| Compound | Theory | Remark | Calculated optical band gap E_g from the Tauc plot [eV] | Refractive index n at λ = 633 nm |
|---|---|---|---|---|
| a-Si₃₁.₃B₈.₈O₂₈.₂N₃₁.₇ | r²SCAN with HSE06's shift | a learned potential made the glass | 5.060 | 1.750 |